{"formula": "GaInS2", "sg": "P-1", "xc": "r2SCAN+rVV10", "calculated band gap [eV]": 2.00}